Li4Ag2Te3 (P-3m1) (element: Ag) was studied in PBEsol, harmonic, where its lowest optical phonon at Γ (negative if imaginary) by PBEsol equals 26 cm⁻¹, its highest phonon at Γ without the LO shift by PBEsol equals 337 cm⁻¹, its lowest phonon among the waves that double the cell (negative if imaginary) by PBEsol equals -32 cm⁻¹, its most imaginary phonon (negative, or 0 if there is none) by PBEsol equals -32 cm⁻¹ and its top of the phonon spectrum by PBEsol equals 360 cm⁻¹.
Within PBEsol, harmonic, Mo3Al2Si4 (C222) is found to have a lowest optical phonon at Γ (negative if imaginary) by PBEsol of 137 cm⁻¹, a highest phonon at Γ without the LO shift by PBEsol of 428 cm⁻¹, a lowest phonon among the waves that double the cell (negative if imaginary) by PBEsol of 85 cm⁻¹, a most imaginary phonon (negative, or 0 if there is none) by PBEsol of 0 cm⁻¹, a top of the phonon spectrum by PBEsol of 446 cm⁻¹ and a mean phonon frequency by PBEsol of 279 cm⁻¹.
NaTl3Te4 (I422) (element: Na) was studied in PBEsol, harmonic, where its lowest optical phonon at Γ (negative if imaginary) by PBEsol equals 25 cm⁻¹, its highest phonon at Γ without the LO shift by PBEsol equals 149 cm⁻¹, its lowest phonon among the waves that double the cell (negative if imaginary) by PBEsol equals 21 cm⁻¹, its most imaginary phonon (negative, or 0 if there is none) by PBEsol equals 0 cm⁻¹, its top of the phonon spectrum by PBEsol equals 149 cm⁻¹ and its mean phonon frequency by PBEsol equals 73 cm⁻¹.
Within PBEsol, harmonic, SrNi3P3 (Pm-3n) (element: Sr) is found to have a lowest optical phonon at Γ (negative if imaginary) by PBEsol of -188 cm⁻¹, a highest phonon at Γ without the LO shift by PBEsol of 446 cm⁻¹, a lowest phonon among the waves that double the cell (negative if imaginary) by PBEsol of -127 cm⁻¹, a most imaginary phonon (negative, or 0 if there is none) by PBEsol of -188 cm⁻¹ and a top of the phonon spectrum by PBEsol of 448 cm⁻¹.
Within PBEsol, harmonic, Li4BaTe3 (P4/mmm) (element: Ba) is found to have a lowest optical phonon at Γ (negative if imaginary) by PBEsol of 49 cm⁻¹, a highest phonon at Γ without the LO shift by PBEsol of 387 cm⁻¹, a lowest phonon among the waves that double the cell (negative if imaginary) by PBEsol of 25 cm⁻¹, a most imaginary phonon (negative, or 0 if there is none) by PBEsol of 0 cm⁻¹, a top of the phonon spectrum by PBEsol of 407 cm⁻¹ and a mean phonon frequency by PBEsol of 188 cm⁻¹.
Within PBEsol, harmonic, TlRa2PaO6 (R-3) is found to have a lowest optical phonon at Γ (negative if imaginary) by PBEsol of -17 cm⁻¹, a highest phonon at Γ without the LO shift by PBEsol of 684 cm⁻¹, a lowest phonon among the waves that double the cell (negative if imaginary) by PBEsol of 39 cm⁻¹ and a top of the phonon spectrum by PBEsol of 684 cm⁻¹.
Hg2UO4 (R-3m) was studied in PBEsol, harmonic, where its lowest optical phonon at Γ (negative if imaginary) by PBEsol equals 21 cm⁻¹, its highest phonon at Γ without the LO shift by PBEsol equals 614 cm⁻¹, its lowest phonon among the waves that double the cell (negative if imaginary) by PBEsol equals -90 cm⁻¹, its most imaginary phonon (negative, or 0 if there is none) by PBEsol equals -105 cm⁻¹ and its top of the phonon spectrum by PBEsol equals 675 cm⁻¹.
Within PBEsol, harmonic, CsCdSb (P63/mmc) (element: Cs) is found to have a lowest optical phonon at Γ (negative if imaginary) by PBEsol of 31 cm⁻¹, a highest phonon at Γ without the LO shift by PBEsol of 160 cm⁻¹, a lowest phonon among the waves that double the cell (negative if imaginary) by PBEsol of 19 cm⁻¹, a most imaginary phonon (negative, or 0 if there is none) by PBEsol of 0 cm⁻¹, a top of the phonon spectrum by PBEsol of 168 cm⁻¹ and a mean phonon frequency by PBEsol of 78 cm⁻¹.